| Compound | Space group | Method | Remark | Result |
|---|---|---|---|---|
| rock-salt tin telluride | - | vdW-DF3-opt2 | - | unit cell volume 257.1 Å³; number of formula units Z 4 |
| LaY5NiCuGe4 | P2/c | r2SCAN meta-GGA | - | unit cell volume 552.5 Å³; number of formula units Z 2 |
| ordered InP$_{0.25}$As$_{0.75}$ | #38 | DFT-LDA | - | unit cell volume (16 atoms) 431.1 Å³; volume per atom 26.94 Å³ |
| HfZrVN$_3$ | #156 | r2SCAN+D3(BJ)-ATM | doubtful | unit cell volume 64.46 Å³; number of atoms in the cell 6; volume per atom 10.74 Å³ |
| CrVTe$_2$I | #62 | r2SCAN+rVV10 | - | unit cell volume 547.6 Å³; number of atoms in the cell 20 |
| HfZrCl8 | P2 | r2SCAN+rVV10 | - | unit cell volume 270.1 Å³; number of formula units Z 1 |
| Ta$_2$NbGe$_2$ | #127 | vdW-DF2 | - | unit cell volume 179.6 Å³; number of formula units Z 2 |
| Pd3InAl2 | P4/mmm | r2SCAN meta-GGA | - | unit cell volume 91.80 Å³; number of formula units Z 1 |
| W$_6$CdSiSe$_6$ | #174 | GGA-PBE | - | unit cell volume (14 atoms) 282.0 Å³ |
| InGaSb$_2$ | #123 | r2SCAN+rVV10 | - | unit cell volume 103.2 Å³; number of formula units Z 1; volume per atom 25.80 Å³ |
| In$_2$Ga$_2$Te$_3$S$_3$ | #8 | DFT-LDA | - | unit cell volume 510.3 Å³; number of atoms in the cell 20 |
| YVO4 | I41/amd | r2SCAN+rVV10 | - | unit cell volume (24 atoms) 316.6 Å³ |
| KGaTe$_2$ | #122 | HSE06 hybrid DFT | - | unit cell volume (16 atoms) 589.8 Å³ |
| MnFeNi4Rh2 | P4mm | r2SCAN meta-GGA | - | unit cell volume (Z = 1) 97.28 Å³ |
| MgMnF$_4$ | #65 | GGA-PBE | - | unit cell volume 150.8 Å³; number of formula units Z 2 |
| SbSeBr | Pnma | r2SCAN+rVV10 | - | unit cell volume (Z = 4) 351.8 Å³ |
| LaCu3Co4O12 | Im-3 | r2SCAN+U | - | unit cell volume (40 atoms) 366.0 Å³ |
| SrTi$_3$O$_7$ | #119 | r2SCAN meta-GGA | - | unit cell volume (Z = 2) 252.8 Å³ |
| La$_4$PdPtAl$_2$ | #25 | GGA-PBEsol | - | unit cell volume (Z = 1) 208.0 Å³ |
| Cs$_3$Li$_2$GeAs$_3$ | #189 | r2SCAN+rVV10 | - | unit cell volume (Z = 1) 280.5 Å³; volume per atom 31.17 Å³ |
| ZrRuCoGa | #216 | GGA-PBEsol | - | unit cell volume (16 atoms) 228.4 Å³; volume per atom 14.28 Å³ |
| Ga2Al2NSb3 | P3m1 | PET-OMat-S (machine-learned potential) | - | unit cell volume 199.3 Å³; number of atoms in the cell 8; volume per atom 24.91 Å³ |
| Ce$_2$U$_2$O$_7$ | #227 | r2SCAN+U | - | unit cell volume 1385 Å³; number of atoms in the cell 88 |
| Mo$_3$Al$_4$B$_2$ | #2 | r2SCAN meta-GGA | - | unit cell volume (72 atoms) 918.7 Å³ |
| silver chromium diselenide | #160 | GGA-PBE | - | unit cell volume (hexagonal axes) 257.4 Å³; number of atoms in the cell 12; volume per atom 21.45 Å³ |
| Cd$_3$SbBr$_3$ | #6 | HSE06 hybrid DFT | - | unit cell volume (7 atoms) 270.7 Å³ |
| V$_2$GeO$_4$F$_2$ | #62 | GGA-PBEsol | - | unit cell volume 403.9 Å³; number of formula units Z 4; volume per atom 11.22 Å³ |
| ZnSb2O6 | P-31m | HSE06 hybrid DFT | - | unit cell volume (Z = 1) 105.2 Å³ |
| In$_2$AlGaSb$_4$ | #6 | GGA-PBE | - | unit cell volume 265.4 Å³; number of atoms in the cell 8 |
| SrPt$_2$Al$_9$ | #191 | HSE06 hybrid DFT | - | unit cell volume (12 atoms) 230.7 Å³; volume per atom 19.22 Å³ |
| TiFeGe | P-62m | r2SCAN meta-GGA | - | unit cell volume (Z = 3) 126.7 Å³ |
| lithium arsenide | #191 | GGA-PBEsol | - | unit cell volume (Z = 1) 85.08 Å³; volume per atom 21.27 Å³ |